First-principles data

Crystal  Symmetry  Method  Result
Er2NiAs2  P63/mmc  r²SCAN  Er-5d N(EF) per eV per Er atom 0.31; Ni-3d N(EF) per eV per Ni atom 0.23; As-4s N(EF) per eV per As atom 0.001; As-4p N(EF) per eV per As atom 0.068
monoclinic Ga3In2Sn  C2/c  r²SCAN  In-5s N(EF) per eV per In atom 0.12; In-5p N(EF) per eV per In atom 0.24; Ga-4s N(EF) per eV per Ga atom 0.096; Ga-4p N(EF) per eV per Ga atom 0.29; Sn-5s N(EF) per eV per Sn atom 0.076; Sn-5p N(EF) per eV per Sn atom 0.40
Ni3As2Se2  C2/m  r²SCAN  Ni-3d N(EF) per eV per Ni atom 0.62; As-4s N(EF) per eV per As atom 0.085; As-4p N(EF) per eV per As atom 0.37; Se-4p N(EF) per eV per Se atom 0.48
La3MnBi5  P63/mcm  r2SCAN+rVV10  La-5d N(EF) per eV per La atom 0.26; La-4f N(EF) per eV per La atom 0.087; Mn-3d N(EF) per eV per Mn atom 0.19; Bi-6s N(EF) per eV per Bi atom 0.013; Bi-6p N(EF) per eV per Bi atom 0.41